At the DFT (r2SCAN) level, intermetallic Ca2Pd3AuGa4 [P-4m2] shows a total DOS at the Fermi energy calculated with SOC of 0.50 per eV per atom.
At the DFT (r2SCAN) level, PrIrGe (praseodymium iridium germanide) [Pnma] shows a total DOS at the Fermi energy calculated with SOC of 0.36 per eV per atom.
According to DFT (r2SCAN), intermetallic ScZr2Au6 [C2/m] has a total DOS at the Fermi energy calculated with SOC of 0.36 per eV per atom.
According to DFT (r2SCAN), intermetallic Ti2NbSn [Cmcm] has a total DOS at the Fermi energy calculated with SOC of 0.88 per eV per atom.
At the DFT (r2SCAN) level, intermetallic Ca2Ag2Sn [C2/c] shows a total DOS at the Fermi energy calculated with SOC of 0.24 per eV per atom.
According to DFT (r2SCAN), intermetallic Mg3PtAg2 [P-3m1] has a total DOS at the Fermi energy calculated with SOC of 0.31 per eV per atom.
According to DFT (r2SCAN), intermetallic Cu4Au3Ga [Immm] has a total DOS at the Fermi energy calculated with SOC of 0.25 per eV per atom.
According to DFT (r2SCAN), intermetallic Pd6Au5Sn [Immm] has a total DOS at the Fermi energy calculated with SOC of 0.26 per eV per atom.
According to DFT (r2SCAN), intermetallic NbVPt14 [P4/mmm] has a total DOS at the Fermi energy calculated with SOC of 0.97 per eV per atom and a cohesive energy Ec including the spin-orbit interaction of 5.52 eV/atom.
At the DFT (r2SCAN) level, intermetallic Sc2HfFe [Pnma] shows a total DOS at the Fermi energy calculated with SOC of 0.75 per eV per atom and a cohesive energy Ec including the spin-orbit interaction of 4.60 eV/atom.
At the DFT (r2SCAN) level, intermetallic TiRhIrPt [Pmmm] shows a total DOS at the Fermi energy calculated with SOC of 0.42 per eV per atom and a cohesive energy Ec including the spin-orbit interaction of 6.18 eV/atom.
According to DFT (r2SCAN), dihafnium silicide [P-62m] has a total DOS at the Fermi energy calculated with SOC of 0.35 per eV per atom and a cohesive energy Ec including the spin-orbit interaction of 6.28 eV/atom.
At the DFT (r2SCAN) level, BaPd4BiP2 (barium palladium bismuth phosphide) [P4/mmm] shows a total DOS at the Fermi energy calculated with SOC of 0.58 per eV per atom.
According to DFT (r2SCAN), intermetallic Pu2Ni17 [P63/mmc] has a total DOS at the Fermi energy calculated with SOC of 1.30 per eV per atom.
At the DFT (r2SCAN) level, TaVMo14 [Cmmm] shows a total DOS at the Fermi energy calculated with SOC of 0.48 per eV per atom.
At the DFT (r2SCAN) level, intermetallic Pu3Pd4 [R-3] shows a total DOS at the Fermi energy calculated with SOC of 0.96 per eV per atom.